## Ag1 Cd1 Cl3 (C2/m)
r²SCAN+rVV10 results
energy above hull: 28 meV/atom
cohesive energy: 2.79 eV/atom
density: 4.53 g/cm³

## As1 I3 Sr3 (P2_1/m)
r²SCAN+rVV10 results
energy above hull: 13 meV/atom
cohesive energy: 3.71 eV/atom
density: 4.32 g/cm³
formation energy with spin-orbit coupling: -1.808 eV/atom

## Mn1 S4 Ti1 (C2/m)
r²SCAN+rVV10 results
energy above hull: 27 meV/atom
cohesive energy: 4.58 eV/atom
density: 3.41 g/cm³

## Mo2 O6 Ti1 V1 (R3)
r²SCAN+U results
energy above hull: 30 meV/atom
density: 5.69 g/cm³

## Cd1 F2 I2 K2 (I4/mmm)
r²SCAN+rVV10 results
energy above hull: 4 meV/atom
cohesive energy: 3.17 eV/atom
density: 4.39 g/cm³
formation energy with spin-orbit coupling: -2.039 eV/atom

## YbMgH4 (Cmc21)
r²SCAN results
energy above hull: 38 meV/atom
cohesive energy: 2.64 eV/atom
density: 5.25 g/cm³
formation energy with spin-orbit coupling: -0.452 eV/atom

## ordered Hg0.4Cd0.4Zn0.2Te (I-4m2)
r²SCAN+rVV10 results
energy above hull: 11 meV/atom
cohesive energy: 2.20 eV/atom
density: 6.63 g/cm³
formation energy with spin-orbit coupling: -0.369 eV/atom

## C17H17I2N2P (P-1)
r²SCAN+rVV10 results
energy above hull: 229 meV/atom
cohesive energy: 4.79 eV/atom
density: 1.99 g/cm³
formation energy with spin-orbit coupling: 0.002 eV/atom

## Ba3SnI8 (C222)
r²SCAN+rVV10 results
energy above hull: 111 meV/atom
cohesive energy: 3.41 eV/atom
density: 4.08 g/cm³
formation energy with spin-orbit coupling: -1.574 eV/atom

## F1 Ge4 Na5 Nd4 O16 (I-4)
r²SCAN results
remark: 4f levels left out
energy above hull: 4 meV/atom
density: 5.06 g/cm³

## K2 Li1 P2 Sc1 (Ibam)
r²SCAN+rVV10 results
energy above hull: 0.0 meV/atom
cohesive energy: 3.42 eV/atom
density: 2.12 g/cm³

## NiMn15O32 (R-3m)
r²SCAN+U results
energy above hull: 81 meV/atom
density: 4.43 g/cm³

## La2 Pd1 S3 (C2/c)
r²SCAN+rVV10 results
energy above hull: 92 meV/atom
cohesive energy: 5.71 eV/atom
density: 5.29 g/cm³

## TlBaVO4 (Pnma)
r²SCAN results
energy above hull: 0.0 meV/atom
cohesive energy: 5.47 eV/atom
density: 6.21 g/cm³
formation energy with spin-orbit coupling: -2.568 eV/atom

## T′-phase neodymium cuprate
r²SCAN+U results
remark: 4f levels left out
energy above hull: 0.0 meV/atom
density: 7.21 g/cm³
net moment without 4f moments: 0.00 μB per formula unit
experiment: density 7.3 g/cm³ (tetragonal)

## K3 Pr2 Se6 Sm1 (C2/m)
r²SCAN+rVV10 results
remark: 4f levels left out
energy above hull: 1 meV/atom
density: 4.64 g/cm³